Calculated properties

FeAlO4 [I41md] | r²SCAN+U | theoretical density 4.50 g/cm3
Y7NBr12 [R-3] | r²SCAN+rVV10 | ρ × λ (worst axis) 174 ×10⁻¹⁶ Ω m²
Ag₈InZn₂ [No. 12] | r²SCAN | unscreened Drude ħω_p 7.90 eV | minimum unscreened plasma energy over polarizations 7.44 eV | localized surface plasmon resonance quality factor −ε1/ε2 at 633 nm 2.9 | solar energy absorption of an opaque layer 15 % | visible transmittance T_vis at a film thickness of 10 nm 40 % | width of the hyperbolic region 0.00 eV
FInSe [No. 12] | HSE06+D3(BJ) | calculated minimum vertical band gap 2.412 eV | orientationally averaged effective hole mass (harmonic average) 0.641 m₀ | modulus of rigidity (Hill average) 12.97 GPa | VRH Young's modulus 34.34 GPa | νH 0.324
Cu₄P₁₀Sn [No. 160] | r²SCAN | maximum Pockels coefficient r_max 2.96 pm/V | max. electro-optic FOM (n³r) 163 pm/V | maximum electro-optic figure of merit n³r/ε (ε along the field) 10.3 pm/V
A15 GaV₃ | GGA-PBEsol | average volume per atom 13 Å3/atom
Ti4GeTe8 [R3m] | r²SCAN+rVV10 | N(EF) including spin-orbit coupling 0.38 per eV per atom
Ag₄AuLa₅ [No. 123] | r²SCAN | average volume of lanthanum atoms by Bader partitioning 24.5 Å3 | average volume of silver atoms by Bader partitioning 30.5 Å3 | average volume of gold atoms by Bader partitioning 31.6 Å3
Cu₅Ni [No. 8] | r²SCAN | average volume of nickel atoms by Bader partitioning 11.4 Å3 | average volume of copper atoms by Bader partitioning 11.2 Å3
Ga₅La₃O₁₄Si [No. 143] | r²SCAN | Pugh's ratio B/G 2.09 | longitudinal sound velocity vL 5.22 km s⁻¹ | shear-wave speed cs 2.82 km s⁻¹ | average sound velocity 3.15 km s⁻¹ | Debye temperature 401 K | minimal lattice thermal conductivity (k_min) 1.1 W/m·K
Cs₄La₃PuS₈ [No. 166] | r²SCAN+rVV10 | electron effective mass 12.00 m₀
CdHg4S5 [I-4] | Stillinger-Weber (force field) | K0 67 GPa
CdCsCuS₂ [No. 67] | r²SCAN+rVV10 | a-axis hole effective mass 1.5 m₀ | hole effective mass along the b axis 1.6 m₀ | hole effective mass along [001] 2.7 m₀
AgGaHg₂Te₄ [No. 121] | HSE06 | calculated direct band gap 0.61 eV | calculated electronic band gap Eg with SOC included 0.33 eV
Ba₃S₄Sr [No. 65] | r²SCAN+rVV10 and r²SCAN | band center of the strongest IR absorption 151 cm-1 | infrared intensity IIR of the strongest IR-active phonon 785 km/mol | sum of IR intensities 2926 km/mol | highest polar longitudinal optical phonon frequency 268 cm-1
SrCaLa2Ag2S6 [Pm] | GGA-PBEsol | average volume per atom 24 Å3/atom